HSE06 gives ordered CrAl0.5In0.5Se3 (Cm, monoclinic) (ferromagnetic) a calculated Eg of 0.99 eV.
r2SCAN predicts that Ni3Mg2As (R-3m, rhombohedral) has a rigidity modulus of 70.5 GPa, a Young's modulus of 179 GPa, a Poisson's ratio σ of 0.27, a density ρ of 6.18 g/cc, an inverse volume compressibility of 131 GPa and an AU of 0.20.
r2SCAN+rVV10 gives C11H11N9O3 (P-1, triclinic) a number of 2p electrons per nitrogen atom in filled states of 3.5 and a band center ε_2p − E_VBM of occupied N states of -4.74 eV.
r2SCAN+rVV10 with HSE06 band edges predicts that P-3m1 TiSe2(0001) on P-4m2 AlInAs2(100) [zincblende (110)] (remark: this method failed a lab check: a barrier's change between two metals on one substrate) has an n-type Schottky barrier of 1.21 eV and a p-type Schottky barrier of 0.186 eV.
r2SCAN+SOC gives a (010) slab of ordered Zr0.5Ti1.5N (Amm2, orthorhombic) (film 13.9 angstroms in thickness) a surface formation energy of 2.25 J/m^2.
r2SCAN predicts that a (10-14) slab of Ag2F3 (R-3c, rhombohedral) (remark: perhaps lowered by a distortion) has a surface formation energy of 0.24 J/m^2.
r2SCAN gives LiScBaSSe2 (Cmcm, orthorhombic) (ε_biax = -1% in the (100) plane) a low-frequency dielectric constant of 16.4.
r2SCAN predicts that ZrPtZn5 (P4/mmm) has a dip position in the reflection spectrum of 650 nm and a reflectance at the dip of 46 %.
r2SCAN shifted to the HSE06 gap gives TiInCu3S4 (P2_1/m, monoclinic) a static refractive index n(0) of 2.73, a high-frequency dielectric constant of 7.46, a refractive index n (λ = 589 nm) of 3.09, an optical anisotropy Δn in the long-wavelength limit of 0.268, a refractive-index anisotropy at 589 nm of 0.374 and a direct absorption onset at α = 1 μm⁻¹ of 2.61 eV.
r2SCAN+rVV10 predicts that monolayer GaS on IrTe2 has a rigid work of separation of 0.253 J/m^2, an interlayer spacing at the contact of 3.457 angstrom, a contact work function of 5.114 eV and a shift of the vacuum level caused by the 2D overlayer of -0.329 eV.
r2SCAN predicts that Zn3IrNi2 (P-3m1, trigonal) has a D(EF) of 0.21 per eV per atom.
r2SCAN predicts that ZrO2 (P42/nmc) has an rms vibrational amplitude of zirconium in the c direction at 298 K of 0.064 angstrom, a 298 K rms displacement ⟨u_⊥c²⟩^(1/2) of zirconium atoms of 0.066 angstrom, an rms vibrational amplitude of oxygen in the c direction at 298 K of 0.072 angstrom and a 298 K rms displacement ⟨u_⊥c²⟩^(1/2) of oxygen atoms of 0.085 angstrom.
r2SCAN predicts that Cu3Y4O4S4 (I-42m, tetragonal) has an energy width ΔE of the hyperbolic window of 0.13 eV and an average interband ε₂ between 800 and 2500 nm of 0.84.
r2SCAN with HSE06 band edges predicts that a Hf vacancy defect in ordered BaHf0.5Ti0.5O3 (P4mm, tetragonal) (remark: further charges may be stable) has a number of unpaired electrons in the +2 charge state of 0.00, a number of unpaired electrons in the +1 charge state of 1, a number of unpaired electrons in the 0 charge state of 2 and a number of unpaired electrons in the -4 charge state of 0.00.
r2SCAN+rVV10 and r2SCAN predicts that InYGeS4 (P2_1, monoclinic) has an elastic stiffness C11 of 77.7 GPa, an elastic stiffness C12 of 14.1 GPa, an elastic stiffness C13 of 14.2 GPa, an elastic stiffness C22 of 73.6 GPa, an elastic stiffness C23 of 9.4 GPa and an elastic stiffness C33 of 41.3 GPa.
r2SCAN+U shifted to the HSE06 gap predicts that LaCr(PO4)2 (P-3) has an index of refraction at 589 nm for light polarized perpendicular to the c-axis of 1.81 and a n (E ∥ c, λ = 589 nm) of 1.84.
r2SCAN predicts that monoclinic WCdSr2O6 has an electron Fröhlich coupling constant of 3.53, a conduction-band polaron binding energy of 241 meV and an effective longitudinal optical phonon frequency of 65 meV.
r2SCAN+rVV10 gives tantalum nickel selenide (Cmcm, orthorhombic) a plasma energy ħω_p of 1.17 eV, a root-mean-square Fermi velocity of 2.50 ×10⁵ m/s, a resistivity–mean free path product (ρλ) of 102 ×10⁻¹⁶ Ω m², an ωp,min of 0.33 eV, a plasma frequency along the direction where it is highest of 1.91 eV and a ρλ along the most favorable axis of 40.6 ×10⁻¹⁶ Ω m².
r2SCAN predicts that Sn2Zn3O7 (Cmc2_1, orthorhombic) (absolute temperature 300 K) has a third-order anharmonic force in classically sampled thermal configurations as a percent of the harmonic force of 16, a four-phonon percentage of the total scattering rate of heat-carrying phonons of 11 and a tunnelling contribution as a percentage of thermal conductivity of 10.
r2SCAN predicts that defect chalcopyrite mercury thiogallate has an energy released on O2 uptake of 4.07 eV per molecule and a first-step gravimetric O2 capacity of 10.2 %.
r2SCAN+U gives WYO4 (Cmmm, orthorhombic) a calculated Eg of 1.90 eV.
r2SCAN gives Pd3HgO6 (Cmmm, orthorhombic) an E above hull of 0.0 meV/atom, an atomization energy per atom of 3.53 eV atom⁻¹, a density ρ of 8.76 g/cc and a formation energy per atom including spin-orbit coupling of -0.549 eV atom⁻¹.
r2SCAN predicts that Ba3Mg9Ag2 (Immm) has an imaginary dielectric function ε2 (interband only) at 3 eV of 5.7 and an imaginary dielectric function ε2 (interband only) at 5 eV of 2.3.
PET-OMAD-S (machine-learned potential) gives Zr2S (P6_3/mmc, hexagonal) a K0 of 111 GPa.
PBEsol predicts that PbSnGe4Si10 (Amm2, orthorhombic) (ε_biax = +1.5% in the (010) plane) has a calculated Eg of 0.19 eV.
r2SCAN gives Zr2Co (Pnma) a number of 4d electrons per zirconium atom in filled states of 3.1, an occupied Zr 4d band centre relative to EF of -1.98 eV, a number of 3d electrons per cobalt atom in filled states of 7.9 and an occupied Co 3d band centre relative to EF of -1.91 eV.
r2SCAN shifted to the HSE06 gap predicts that CuAsOSe (P21) has a n(589 nm) at 14° from c of 3.08, a refractive index along the b axis at 589 nm of 3.17 and a refractive index n at 15° from [100] (λ = 589 nm) of 3.39.
PBEsol predicts that GaCu2Mg (P4/mmm, tetragonal) has a minimum optical phonon frequency ω_min at the Γ point (imaginary modes negative) of 86.48 cm-1.
r2SCAN with HSE06 band edges gives a Sr substitutional on Ag in BiAg3O3 (I4_1, tetragonal) (Wyckoff position 8b (0.03, 0.59, 0.12), chemical potentials fixed by the host's decomposition products) (remark: further charges may be stable) a formation energy (EF = Eg/2) of 1.68 eV.
r2SCAN+rVV10 gives C4N2S6F16As2 (P-1, triclinic) an average Bader volume per C atom of 5.6 Å³, an average Bader volume per As atom of 5.0 Å³, an average Bader volume per N atom of 15.4 Å³, an average Bader volume per S atom of 20.2 Å³ and an average Bader volume per F atom of 14.3 Å³.
r2SCAN with HSE06 band edges gives an O vacancy defect in β-boron oxide (Cmc2_1, orthorhombic) (4a site at (0, 0.25, 0.93)) (remark: further charges may be stable) a transition level ε(0/+2) measured from the VBM of 3.66 eV, a transition level ε(0/+2) measured down from the CBM of 6.98 eV, a transition level ε(-1/0) measured from the VBM of 7.03 eV and a transition level ε(-1/0) measured down from the CBM of 3.61 eV.
BEEF-vdW predicts that NbMoS4 (R3m) (2 + 2 superlattice) has a formation energy of -0.98 eV atom⁻¹.